formula; symmetry; system; theory; remark; result
hexagonal zinc monosulfide; -; sulfur-on-zinc antisite, in the growth limit that most favours this defect; r2SCAN with HSE06 band edges; -; "formation energy with Fermi level at valence band top (charge +3) 1.92 eV; formation energy with Fermi level at valence band top (charge +2) 1.54 eV; formation energy with Fermi level at valence band top (charge +1) 1.75 eV; formation energy with Fermi level at valence band top (charge 0) 2.40 eV; formation energy with Fermi level at valence band top (charge -1) 4.35 eV; formation energy with Fermi level at valence band top (charge -2) 6.51 eV"
orthorhombic magnesium selenate; #62; magnesium monovacancy, atomic chemical potentials pinned by the products of host decomposition; r2SCAN with HSE06 band edges; -; "formation energy with Fermi level at valence band top (charge +4) 1.56 eV; formation energy with Fermi level at valence band top (charge +2) 2.07 eV; formation energy with Fermi level at valence band top (charge +1) 2.66 eV; formation energy with Fermi level at valence band top (charge -1) 5.42 eV; formation energy with Fermi level at valence band top (charge -2) 8.02 eV"
Cu2BeSiTe4; I-42m; Si vacancy, in the growth that favours it most; r2SCAN+rVV10 with HSE06 band edges; -; "formation energy with Fermi level at valence band top (charge +2) 2.66 eV; formation energy with Fermi level at valence band top (charge -4) 4.82 eV"
orthorhombic HgMg3O4; #65; substitutional aluminum impurity at the magnesium site, 2a site at x = 0, y = 0, z = 0, in equilibrium with the competing phases the host would decompose into; r2SCAN with HSE06 band edges; -; "formation energy with Fermi level at valence band top (charge +1) -1.04 eV; formation energy with Fermi level at valence band top (charge 0) 1.10 eV"
Mg4HgS5; R3m; Mg vacancy, site 3a at 0 0 0, in the growth that favours it most; r2SCAN with HSE06 band edges; -; "formation energy with Fermi level at valence band top (charge +2) 1.03 eV; formation energy with Fermi level at valence band top (charge +1) 1.99 eV; formation energy with Fermi level at valence band top (charge 0) 2.40 eV; formation energy with Fermi level at valence band top (charge -1) 2.87 eV; formation energy with Fermi level at valence band top (charge -2) 4.04 eV"
Sr2O(CN2); R-3m; Si on N's site, in the growth that favours it most; r2SCAN with HSE06 band edges; -; "formation energy with Fermi level at valence band top (charge 0) 4.77 eV; formation energy with Fermi level at valence band top (charge -1) 7.38 eV"
AgGaS2; Pna21; Ga vacancy, in the growth that favours it most; r2SCAN with HSE06 band edges; further charges may be stable; "formation energy with Fermi level at valence band top (charge +3) 1.43 eV; formation energy with Fermi level at valence band top (charge +2) 1.29 eV; formation energy with Fermi level at valence band top (charge +1) 1.56 eV; formation energy with Fermi level at valence band top (charge 0) 2.75 eV; formation energy with Fermi level at valence band top (charge -1) 3.29 eV; formation energy with Fermi level at valence band top (charge -2) 4.68 eV"
rhombohedral ZrIn3Sc3Se8; #166; substitutional tin impurity at the indium site, in the growth limit that most favours this defect; r2SCAN+rVV10 with HSE06 band edges; -; "formation energy with Fermi level at valence band top (charge +1) 1.15 eV; formation energy with Fermi level at valence band top (charge 0) 1.44 eV; formation energy with Fermi level at valence band top (charge -1) 2.02 eV"
cubic ZnY2Se4; #227; substitutional lithium impurity at the zinc site, in the growth limit that most favours this defect; r2SCAN+rVV10 with HSE06 band edges; -; "formation energy with Fermi level at valence band top (charge 0) 0.86 eV; formation energy with Fermi level at valence band top (charge -1) 0.91 eV"
CuPt-type GaInP2; -; gallium-on-indium antisite, in the growth limit that most favours this defect; r2SCAN with HSE06 band edges; Its formation energy is below zero at every Fermi level, so either the crystal takes up this defect in bulk, or a competing phase that would limit it isn't listed; formation energy with Fermi level at valence band top (charge 0) -0.11 eV
rock-salt PbTe; Fm-3m; N on Te's site, in the growth that favours it most; r2SCAN+rVV10 with HSE06 band edges; -; "formation energy with Fermi level at valence band top (charge +1) 4.15 eV; formation energy with Fermi level at valence band top (charge 0) 3.50 eV; formation energy with Fermi level at valence band top (charge -1) 3.50 eV"
monoclinic Ga2MgBa2P4; #12; substitutional silicon impurity at the gallium site, in the growth limit that most favours this defect; r2SCAN with HSE06 band edges; -; "formation energy with Fermi level at valence band top (charge +1) -0.28 eV; formation energy with Fermi level at valence band top (charge 0) 0.63 eV; formation energy with Fermi level at valence band top (charge -1) 1.76 eV"
orthorhombic BeMgO2; #33; oxygen monovacancy, at (0.11, 0.15, 0.43) on Wyckoff site 4a, growth optimized to form this defect; r2SCAN with HSE06 band edges; further charges may be stable; "formation energy with Fermi level at valence band top (charge +2) -6.08 eV; formation energy with Fermi level at valence band top (charge +1) -2.83 eV; formation energy with Fermi level at valence band top (charge 0) 1.30 eV"
cubic SiAs4Se8; #216; substitutional nitrogen impurity at the selenium site, 16e site, x = 0.12, y = 0.12, z = 0.12, in the growth limit that most favours the defect; r2SCAN+rVV10 with HSE06 band edges; -; "formation energy with Fermi level at valence band top (charge +1) 3.32 eV; formation energy with Fermi level at valence band top (charge 0) 2.63 eV; formation energy with Fermi level at valence band top (charge -1) 2.64 eV"
BiSe2; C2/m; interstitial H, in the growth that favours it most; r2SCAN+rVV10 with HSE06 band edges; -; "formation energy with Fermi level at valence band top (charge +1) 0.64 eV; formation energy with Fermi level at valence band top (charge -1) 1.78 eV"
tetragonal In2BiSe4; #126; substitutional arsenic impurity at the selenium site, in the growth limit that most favours this defect; r2SCAN+rVV10 with HSE06 band edges; -; formation energy with Fermi level at valence band top (charge -1) 1.70 eV